DFT results

A Ta dopant on a W site in WCrCo2 (P4/mmm) (1/8 substitution) was studied in r2SCAN+SOC, where its DOS within ~0.4 eV of E_F equals 0.804 states/eV per atom.
ZrZn5 (P2/m) was studied in GGA-PBEsol, where its DOS within ~0.4 eV of E_F equals 0.387 states/eV per atom and its largest normal-mode wavenumber at the simulation cell's Brillouin-zone center equals 233.1 cm⁻¹.